r2SCAN predicts that Cs$_{4}$CuO$_{2}$RbS (space group P4/mmm, no. 123) has a cell volume (Z = 1) of 309.3 Å³ and a volume per atom of 34.37 Å³.